Calculated properties

Compound, Symmetry, Functional, Result
ordered PtS0.5Se1.5, Pm, PBE+D3(BJ), unit cell volume 114.8 Å³; number of atoms in the cell 6; volume per atom 19.13 Å³
elpasolite Cs2NaLuCl6, -, r2SCAN+rVV10, conventional cell volume (Z = 4) 1174 Å³
Zr4S3Se2Te3, P3m1, rVV10, conventional cell volume 319.8 Å³; number of formula units Z 1; volume per atom 26.65 Å³
CsKPdC2, P3m1, LDA, volume of the unit cell (Z = 1) 124.0 Å³